First-principles data

compound, space group, theory, formation energy [eV/atom]
Ca₂CuIn, "P6₃/m, no. 176", DFT-r2SCAN, -0.27